* pyrite-type palladium diantimonide: r2SCAN 400–700 nm absorption cross section per volume of a sphere in water in the small-particle limit 9.4 μm²/μm³, 700–1350 nm absorption cross section per volume of a sphere in water in the small-particle limit 2.7 μm²/μm³
* ScMg3Pt12 (#123): r2SCAN 400–700 nm absorption cross section per volume of a sphere in water in the small-particle limit 11 μm²/μm³, 700–1350 nm absorption cross section per volume of a sphere in water in the small-particle limit 4.6 μm²/μm³
* Sc3MgO (#63): r2SCAN 400–700 nm absorption cross section per volume of a sphere in water in the small-particle limit 27 μm²/μm³, 700–1350 nm absorption cross section per volume of a sphere in water in the small-particle limit 7.5 μm²/μm³
* SrAg2SnGe (#107): r2SCAN 400–700 nm absorption cross section per volume of a sphere in water in the small-particle limit 16 μm²/μm³, 700–1350 nm absorption cross section per volume of a sphere in water in the small-particle limit 12 μm²/μm³
* Zr2Ag (Cmcm): r2SCAN 400–700 nm absorption cross section per volume of a sphere in water in the small-particle limit 15 μm²/μm³, 700–1350 nm absorption cross section per volume of a sphere in water in the small-particle limit 4.3 μm²/μm³
* Sr6Bi3O2 (#139): r²SCAN+rVV10 400–700 nm absorption cross section per volume of a sphere in water in the small-particle limit 4.0 μm²/μm³, 700–1350 nm absorption cross section per volume of a sphere in water in the small-particle limit 10 μm²/μm³
* Zr4Ga5Al (#83): r2SCAN 400–700 nm absorption cross section per volume of a sphere in water in the small-particle limit 13 μm²/μm³, 700–1350 nm absorption cross section per volume of a sphere in water in the small-particle limit 5.2 μm²/μm³
* AgAu3Zn5 (P63/mcm): r2SCAN 400–700 nm absorption cross section per volume of a sphere in water in the small-particle limit 11 μm²/μm³, 700–1350 nm absorption cross section per volume of a sphere in water in the small-particle limit 2.0 μm²/μm³
* SrCa2Ag2Sn2 (R-3m): r2SCAN 400–700 nm absorption cross section per volume of a sphere in water in the small-particle limit 13 μm²/μm³, 700–1350 nm absorption cross section per volume of a sphere in water in the small-particle limit 2.1 μm²/μm³
* HfCu5Au6 (#71): r2SCAN 400–700 nm absorption cross section per volume of a sphere in water in the small-particle limit 17 μm²/μm³, 700–1350 nm absorption cross section per volume of a sphere in water in the small-particle limit 4.3 μm²/μm³
* Hf2Ta2Pd (#139): r2SCAN 400–700 nm absorption cross section per volume of a sphere in water in the small-particle limit 14 μm²/μm³, 700–1350 nm absorption cross section per volume of a sphere in water in the small-particle limit 4.8 μm²/μm³
* ScPd3Zn2 (#65): r2SCAN 400–700 nm absorption cross section per volume of a sphere in water in the small-particle limit 15 μm²/μm³, 700–1350 nm absorption cross section per volume of a sphere in water in the small-particle limit 5.3 μm²/μm³